Compound  Space group  Functional  Result
PbTi$_2$ZrO$_6$  P4/mmm, #123  MACE-MPA-0 (machine-learned potential)  unit-cell volume 120.2 Å³; number of formula units Z 1; volume per atom 12.02 Å³
Hf3SiN  Cmcm  DFT (r2SCAN)  unit-cell volume 316.4 Å³; number of atoms in the cell 20